marcasite LiO2 (space group Pnnm) | r2SCAN meta-GGA | density: 2.41 g/cm^3 | energy relative to competing phases: 40 meV per atom | atomization energy per atom: 3.41 eV atom⁻¹